At the r²SCAN+rVV10 level, FrLaTe4 [P4/nbm] shows a band center ε_5p − E_VBM of occupied Te states of -2.51 eV.